WS2:Nb (N_Nb = 10^20.5 cm⁻³, T_growth = 1100 °C, anion share = 0.8)
functional: VASP (PBEsol)
log10 of the holes per cm³: 20.50
log10 of the solubility per cm³: 20.93
supersaturation: -0.327 eV

ThNi2H2 (thorium nickel hydride) [P6/mmm, hexagonal]
functional: DFT (r2SCAN)
density: 10.33 g/cm³
energy above competing phases: 78 meV/atom
cohesive energy: 4.37 eV/atom
states at Fermi level: 0.46 per eV per atom

Fe3CrO6 (iron chromium oxide) [R3, rhombohedral], transition: Curie
functional: r²SCAN linear response, Monte Carlo
Curie temperature by linear response: 776 K

Sr3CaBr8 (strontium calcium bromide) [Pm-3m, cubic]
functional: r²SCAN+rVV10
remark: without LO-TO splitting
highest zone-center phonon: 157 cm-1

CdZnSc4O8 (cadmium zinc scandium oxide) [F-43m, cubic], at 20 GPa
functional: WC
hole mass (harmonic mean over directions): 0.919 m_e

1-µm-thick AlP layer doped at 1 × 10¹⁵ cm⁻³
functional: VASP (PBE)
breakdown voltage: 57.2 V
electrons' ionisation threshold: 3.20 eV
electrons' drift velocity at breakdown: 0.830 10⁷ cm/s

Ta2VB6 (tantalum vanadium boride) [R-3m, rhombohedral]
functional: DFT (PBE)
density of states within about 0.4 eV of the Fermi level: 0.409 states/eV per atom
shear modulus (Hill average): 207.5 GPa
Young's modulus (Hill average): 504.3 GPa
highest zone-centre vibration of the computed cell: 858.1 cm⁻¹
energy of mixing from TaB2 and VB2 in the P6/mmm structure: 10.11 meV/atom
Poisson's ratio (Hill average): 0.215

Re-Pt compound Re4Pt3 [P4/mmm, tetragonal]
functional: time-dependent LDA
main peak of electron energy loss by TDDFT: 29.4 eV

Ni4Zn3Ge5 (nickel zinc germanide) [P-43m, cubic], wavelength: 633, thickness: 10
functional: DFT (PBEsol)
yellowness b*: 9
chroma C*: 9
share of sunlight that a flat surface absorbs: 31 %
transmittance of daylight through a film 10 nm thick: 30 %
width of the hyperbolic range of photon energy: 0.00 eV
contrast of the reflectance between polarisations at 633 nm: 0 points

Sn3Ge5O12 [R3, rhombohedral]
functional: DFT (r2SCAN)
formation energy: -1.64 eV/atom

Na3Co4Ge4 (sodium cobalt germanide) [I-43m, cubic]
functional: DFT (PBEsol)
volume: 16.4 Å³/atom

Li3MnN2 (lithium manganese nitride) [Pn-3m, cubic]
functional: DFT (r2SCAN)
largest atomic moment: 3.40 μB
magnetisation: 0.00 T
size of the spin polarisation at Fermi level: 0.0 %
lead of parallel spins over the best other order: -16 meV per magnetic atom